| compound | symmetry | functional | unit cell volume [Å³] | number of formula units Z |
|---|---|---|---|---|
| BaBiTe2F | #12 | rVV10 | 656.9 | 4 |